First-principles data

Task: estimate the DFT (r2SCAN) result for La4NiPt3Si4 (space group C2) (at 0.5 GPa).
Answer: distance from platinum to the furthest atom in its first coordination sphere 2.482 Å and relative volume change -0.457 %